Calculated properties

karelianite (V$_2$O$_3$) was studied in PBE, where its C33 equals 344 GPa, its C44 equals 131 GPa and its C66 equals 84.0 GPa. When it is measured, the C33 is 336 GPa (high-temperature metallic phase, 273 K) and the C44 is 80 GPa (trigonal, single crystal, 293 K, ultrasonic).
Within RPBE, orthorhombic Cs1 Gd1 Hg1 Se3 (#63) is found to have a heat of formation of -1.2 eV atom⁻¹.